* C13H14N4O4 in #2: r2SCAN+rVV10 effective mass of electrons (10° from the normal to the a–c plane) 3.4 m_e, electron effective mass along a direction 10° from [100] 18 m_e